At the r²SCAN level, Cs3Nb2O8Pu (P-3m1) shows an electron mass (in the ab plane) of 6.6 m_e.
At the r²SCAN level, Ga2NaO6V (C2/c) shows an electron mass (at 13° from a) of 2.5 m_e, an electron mass (along b) of 2.5 m_e and an electron mass (at 13° from the normal to the ab plane) of 3.4 m_e.
According to r²SCAN+rVV10, Hg2K2SeTe2 (C2/m) has an electron mass (along b) of 0.16 m_e, an electron mass (normal to the bc plane) of 0.22 m_e and an electron mass (along c) of 2.4 m_e.
According to r²SCAN+U+rVV10, CoSb2O3Br2 (P-1) has an electron mass (at 5° from [1−10]) of 0.78 m_e, an electron mass (at 21° from [110]) of 1.2 m_e and an electron mass (at 6° from the normal to the ab plane) of 5.4 m_e.
According to r²SCAN, AgMo2O8Rb3 (P-3m1) has an electron mass (in the ab plane) of 5.3 m_e and an electron mass (along c) of 7.5 m_e.
At the r²SCAN+rVV10 level, Cl8Pb2RbY (P2/m) shows an electron mass (along b) of 0.40 m_e, an electron mass (at 9° from c) of 1.2 m_e and an electron mass (at 9° from the normal to the bc plane) of 2.8 m_e.
At the r²SCAN+U level, Na2FeTeO6 (R3) shows an electron mass (in the ab plane) of 2.4 m_e and an electron mass (along c) of 31 m_e.
At the r²SCAN+rVV10 level, NpSe4Tl2Tm (P2/m) shows an electron mass (along b) of 0.30 m_e, an electron mass (at 2° from [10−1]) of 1.4 m_e and an electron mass (at 5° from [101]) of 1.9 m_e.